[r²SCAN with HSE06's shift] a-Si23As17Te60 (at.%) (remark: a learned potential made the glass): refractive index at 1550 nm = 3.342
[r²SCAN] Cu3TaTeS3 (R3m): strongest infrared line = 410 cm-1, strongest infrared line's intensity = 313 km/mol, total infrared intensity = 413 km/mol, highest polar longitudinal frequency = 420 cm-1
[r²SCAN+rVV10] K2Nd2US6 (C2/m): nearest neighbours (U–S) = 2.71 Å, nearest neighbours (Nd–S) = 2.83 Å, nearest neighbours (K–S) = 3.21 Å
[HSE] MgZnTe2 (Pnma), neutral Te vacancy (next to 1 Mg and 3 Zn), 32-atom cell, from the pure elements (remark: doubtful: it includes the strain energy of another functional's geometry): defect formation energy = 3.04 eV
[r²SCAN] Y2Au (Pnma): net moment = 0.00 μB/atom
[r²SCAN + spin-orbit coupling] CrPd8Pt2 (C2/m): spin magnetisation = 0.11 T
[r²SCAN] Ba2PbB6O12 (R-3c): field gradient Vzz (Ba) = 10.3 ×10²¹ V/m², field gradient's asymmetry (Ba) = 0.00, quadrupole coupling size (Ba) = 58.8 MHz, highest NQR line (Ba) = 29.4 MHz, field gradient Vzz (Pb) = -15.8 ×10²¹ V/m², field gradient's asymmetry (Pb) = 0.00
[r²SCAN] Y2NbC2 (C2/c): elastic constant (C44) = 69.2 GPa, elastic constant (C55) = 108 GPa, elastic constant (C66) = 74.8 GPa, elastic constant (C15) = -17.8 GPa, elastic constant (C25) = 13.1 GPa, elastic constant (C35) = -15.4 GPa
[r²SCAN] tetragonal KN3 (I4/mcm): isochoric specific heat at 298 K = 0.888 J/(g K)
[r²SCAN] NiAsP (P2_1/c): interband ε2 (0.5 eV) = 19, interband ε2 (0.75 eV) = 12, interband ε2 (1 eV) = 14, interband ε2 (1.25 eV) = 24, interband ε2 (1.5 eV) = 24, interband ε2 (2 eV) = 31
[r²SCAN] FrAu2CuSe2 (C2/m), +1% uniaxial strain along [010]: lowest optical phonon at the zone centre (negative if imaginary) = 34.64 cm⁻¹, mean electronic relative permittivity = 5.303, long-wavelength refractive index (mean over directions) = 2.303
[GGA-PBEsol] ordered Cd0.75Hg0.25Te (Pmm2): lowest optical phonon at the zone centre (negative if imaginary) = 23.58 cm⁻¹
[r²SCAN] CuAu6 (P4/mmm): states at the Fermi level = 0.23 per eV per atom
[r²SCAN+U] Ac2NbVO6 (R-3): sizes of spin moments (with spin-orbit coupling, Nb) = 0.35 μB, sizes of spin moments (with spin-orbit coupling, V) = 2.09 μB, net spin moment (with spin-orbit coupling) = 2.00 μB per formula unit
[r²SCAN] Mg2AgAl3 (R-3m): mean Bader charge (Mg) = 1.56 e, mean Bader charge (Ag) = -2.01 e, mean Bader charge (Al) = -0.37 e
[r²SCAN] Pd5Zn3 (Cmmm), -3% biaxial strain in the (010) plane: calculated band gap = 0.00 eV
[rVV10] VMoNbS6 (Cm), -2% isotropic strain within the (001) plane: volume = 18.0 Å³/atom
[HSE06 + spin-orbit coupling] barium diselenide (C2/c), hole transport: Seebeck coefficient at 600 K (doping 1e+18 per cm³) = 715 μV/K, Seebeck coefficient at 600 K (doping 1e+19 per cm³) = 517 μV/K, Seebeck coefficient at 600 K (doping 1e+20 per cm³) = 319 μV/K, Seebeck coefficient at 600 K (doping 1e+21 per cm³) = 128 μV/K
[r²SCAN] Zn4S3Te (I-42m): mean electronic relative permittivity = 6.096, long-wavelength refractive index (mean over directions) = 2.469, birefringence (extraordinary less ordinary index) = 0.010
[GGA-PBEsol] Ag2CuSbTe4 (I-42m): calculated band gap = 0.00 eV
[HSE] Tl3TeBr (C2/m), -3% isotropic strain within the (100) plane: longest distance from Tl to its first shell of neighbours = 4.227 Å, strain normal to the (100) plane = 3.948 %
[r²SCAN] Ba3Ta4O12 (Im-3m): mean Bader basin volume (Ba) = 20.5 Å³, mean Bader basin volume (Ta) = 9.6 Å³, mean Bader basin volume (O) = 13.4 Å³
[r²SCAN+D4] Sb3SeS3 (P-1): barrier to sliding = 8.11 meV/Å², barrier to sliding, at the harder gap if there are two = 8.11 meV/Å²
[PET-OMAD-S (machine-learned potential)] Ba3PtN (Pm-3m) (remark: without LO-TO splitting): top optical phonon = 127 cm-1
[r²SCAN] RhPd2Ga8 (C2/m): shear modulus = 31.1 GPa, Young's modulus = 84.5 GPa, Poisson ratio = 0.36, density = 8.11 g/cm³, hydrostatic bulk modulus = 98.0 GPa, universal anisotropy index = 1.1
[HSE] Ag4Cu5, thin (001)-oriented layer, approximately 12 Å thick, {531} in cubic notation, with rhodium replacing the outermost silver: work function = 4.43 eV
[r²SCAN] SrZrTeO6 (P312) (remark: signs depend on the cell's orientation): piezoelectric strain coefficient (d14) = 2.3 pC/N, piezoelectric strain coefficient (d22) = 2.3 pC/N
[GGA-PBEsol] LaCoSiP (P4/nmm), in the LaIrSiP lattice: density of states within about 0.2 eV of the Fermi level = 0.558 states/eV per atom, spin polarisation near the Fermi level = 24.36 %, shear modulus (Hill average) = 44.40 GPa, Young's modulus (Hill average) = 109.7 GPa, elastic constant C11 = 156.9 GPa, elastic constant C12 = 43.92 GPa
[HSE06 + spin-orbit coupling] BaZn3ScGaO7 (P6_3mc), hole transport: highest power factor over relaxation time (300 K) = 23 ×10¹⁰ W/(m K² s), highest power factor over relaxation time (600 K) = 41 ×10¹⁰ W/(m K² s), highest power factor over relaxation time (900 K) = 48 ×10¹⁰ W/(m K² s)
[r²SCAN] Ta3NbV4Al4 (Pmm2): volume = 15.4 Å³/atom
[r²SCAN] Li8P2Se (Immm): calculated band gap = 1.93 eV
[r²SCAN+rVV10] MgF2(100)/RbDyO2(0001) stack: work of separation = 0.147 J/m², shortest distance across = 3.04 Å, interface dipole = 1.01 eV